Simulation summary

Ti<sub>4</sub>Pt (space group R-3m)
functional: HSE06
conventional cell volume (hexagonal axes): 240.4 Å³
number of atoms in the cell: 15

TaCdSe<sub>2</sub> (space group P-6m2)
functional: SevenNet-0 (machine-learned potential)
conventional cell volume: 95.44 Å³
number of atoms in the cell: 4